First-principles data

compound	symmetry	functional	remark	formation energy referenced to the C2/m phases of Sr2As2O2Te3 and Sr2As2O2Se3 [meV atom⁻¹]
Sr2As2O2TeSe2	C2/m, monoclinic	HSE06	doubtful: it includes the strain energy of another functional's geometry	10.48